Compound; Space group; Case; Functional; Result
GaTa(PO4)2(SO4); #9; -; r2SCAN shifted to the HSE06 gap; "long-wavelength limit of the optical refractive index n_∞ 1.68; electronic part of the relative permittivity (ε_el) 2.82; real part of the complex refractive index at 589 nm 1.70; zero-frequency electronic birefringence Δn(0) 0.026; Δn at 589 nm 0.030; reciprocal dispersive power 40"
AgRh2Ir3Sb4Te2Se6; P-3; -; LDA; formation energy per atom -0.40 eV/atom
calcium tin oxide (CaSnO3); #63; temp. 600 K; r2SCAN; "lattice thermal conductivity (κ_l) along [100] 8.7 W/(m·K); κ_lat (b axis) 3.6 W/(m·K); κ_lat (c axis) 5.8 W/(m·K)"
ScTi4Mn2 intermetallic; #139; -; r2SCAN; "modulus of rigidity (G) 40 GPa; elastic modulus 104 GPa"
SrGeSe2; #15; -; r2SCAN+rVV10 shifted to the HSE06 gap; "calculated energy difference ΔE (absorption onset minus band gap) 0.18 eV; absorption threshold for vertical transitions at α = 10 μm⁻¹ 2.70 eV; α_dir(589 nm) 1.7 per μm; maximum theoretical PV efficiency for a 0.5-micrometer-thick absorber (direct absorption only) 20.2 %"
Au2CuSn4 intermetallic; #12; -; r2SCAN+SOC; density of electronic states g(E) within roughly 0.4 eV on either side of the Fermi level 0.353 states/eV per atom
Sr6Sb2AsS; #14; -; r2SCAN+rVV10; net magnetization 0.10 μB per atom
lanthanum gadolinium vanadium oxide (LaGdV2O8); #119; -; r2SCAN; net magnetization 0.58 μB per atom
HfPdCuIn; F-43m; -; TM; "density of electronic states g(E) within roughly 0.2 eV on either side of the Fermi level 0.384 states/eV per atom; avg. Fermi velocity v_F 5.060 10⁵ m/s"
AlAsSe4; #15; -; r2SCAN+rVV10 shifted to the HSE06 gap; "refractive index n at 42° from [100] (λ = 589 nm) 2.64; refractive index at 589 nm at 18° to the c axis 3.02; refractive index along the b axis at 589 nm 3.03"
P6/mmm NbAu2(11-20) on Pnma MoO3(100); -; -; r2SCAN+rVV10; "d_min (film–substrate) 2.10 Å; interfacial dipole -1.40 eV"
Ca2ZnSb2; Ibam; at 300 K; r2SCAN+rVV10; "a-axis lattice thermal conductivity of a single 100 nm grain 1.2 W/(m·K); κ_L along b in a single 100 nm grain 1.0 W/(m·K); lattice thermal conductivity along the c axis within a single 100 nm grain 1.5 W/(m·K)"
scandium magnesium boride (ScMgB4); #71; -; r2SCAN; DOS(E_F) 0.17 per eV per atom
ZrMoV4 intermetallic; #216; -; WC; density of electronic states g(E) within roughly 0.2 eV on either side of the Fermi level 1.455 states/eV per atom
copper gold gallium selenide (Cu2AuGaSe4); #121; (100)-plane biaxial strain: +2%; PBEsol; cell volume per atom 22.1 Å3/atom
Mg3ZrRh4 intermetallic; #166; -; PET-MAD-S 1.6 (machine-learned potential); cell volume per atom 15.4 Å3/atom